Calculated properties

With r2SCAN+rVV10 with HSE06 band edges, we obtain for zinc replacing indium (ZnIn) in AlInMgTe₄ (I4̄) (remark: further charges may be stable) a no-phonon line energy for electron trapping by the defect in charge state 0 of 1.61 eV, a Franck–Condon shift for electron capture at charge 0 of 0.51 eV, an avg. phonon energy (e⁻ capture at q = 0) of 18 meV, a lower limit of the Huang-Rhys parameter for electron capture at q = 0 of 27.4, a classical energy barrier to non-radiative electron capture by the defect in charge state 0 of 0.61 eV and a vertical emission energy for radiative electron capture by the 0 state of 1.11 eV.
With r2SCAN with HSE06 band edges, we obtain for fluorine replacing oxygen (FO) in SrGa₂O₄ (strontium gallate) (P2₁/c) (site 4e at 0.19 0.72 0.42) a 0–0 transition energy for hole capture starting from charge state 0 of 3.75 eV, a d_FC (hole capture, initial charge state 0) of 2.08 eV, a mean phonon energy of the q → q + 1 hole-capture transition with q = 0 of 39 meV, a lower limit on the Huang–Rhys factor for hole capture by a center of charge 0 of 53.6, a classical hole capture barrier (q = 0) of 0.34 eV and a peak emission energy E_em for hole capture at charge 0 (if radiative) of 1.67 eV.
Calculations on lithium replacing calcium (LiCa) in ordered CaHf₀.₅Zr₀.₅O₃ (P2₁/c) with r2SCAN with HSE06 band edges yield a no-phonon line energy for electron trapping by the defect in charge state 0 of 4.89 eV, a Franck–Condon shift for electron capture at charge 0 of 1.27 eV, an avg. phonon energy (e⁻ capture at q = 0) of 50 meV, a lower limit of the Huang-Rhys parameter for electron capture at q = 0 of 25.3, a classical energy barrier to non-radiative electron capture by the defect in charge state 0 of 2.57 eV and a vertical emission energy for radiative electron capture by the 0 state of 3.61 eV.
With r2SCAN with HSE06 band edges, we obtain for an oxygen vacancy (VO) in GaLaO₅Sr₂ (Fmmm) (site 8e at 0.25 0.25 0) (remark: further charges may be stable) a 0–0 transition energy for hole capture starting from charge state +1 of 3.43 eV, a d_FC (hole capture, initial charge state +1) of 0.94 eV, a mean phonon energy of the q → q + 1 hole-capture transition with q = +1 of 43 meV, a lower limit on the Huang–Rhys factor for hole capture by a center of charge +1 of 21.8, a classical hole capture barrier (q = +1) of 1.63 eV and a peak emission energy E_em for hole capture at charge +1 (if radiative) of 2.48 eV.